WO3 (P-421m), -2.4% uniaxial strain along [001] by optB88-vdW (remark: doubtful: the cell's symmetry or starting geometry may have kept it from a lower structure) → mean electron effective mass 0.43 electron masses [measured: unstrained WO3 (P21/c): electron mass 0.9 m_e (298 K, approximate value)]
C7H8N2O2 (Cc) by r²SCAN+rVV10 → mean electron effective mass 3.60 electron masses
Cs<sub>2</sub>BaU<sub>2</sub>O<sub>7</sub> (I4/mmm, #139) by r²SCAN+U → mean electron effective mass 4.20 electron masses
Rh<sub>2</sub>O<sub>3</sub> (R-3c, #167) by r2SCAN meta-GGA → mean electron effective mass 2.30 electron masses
KPdPaTe<sub>3</sub> (Cmcm, #63) by r²SCAN+rVV10 → mean electron effective mass 17.00 electron masses
KAu<sub>2</sub>PSe<sub>4</sub> (I222, #23) by DFT-LDA → mean electron effective mass 0.32 electron masses
Sr<sub>4</sub>SnS<sub>5</sub> (R-3m, #166) by DFT (PBEsol) → mean electron effective mass 0.37 electron masses
LiNbS2 (P-6m2) by MVS → mean electron effective mass 0.49 electron masses
CaMnPa<sub>2</sub>O<sub>8</sub> (Cmmm, #65) by r2SCAN meta-GGA → mean electron effective mass 12.00 electron masses
Rb<sub>3</sub>ZnCl<sub>5</sub> (I4/mcm, #140) by r²SCAN+rVV10 → mean electron effective mass 0.46 electron masses
Tl<sub>2</sub>Fe(SO<sub>4</sub>)<sub>2</sub>·6H<sub>2</sub>O Tutton salt by r²SCAN+U → mean electron effective mass 0.97 electron masses
BaYAgTeSe<sub>2</sub> (Cmcm, #63) by r²SCAN+rVV10 → mean electron effective mass 0.73 electron masses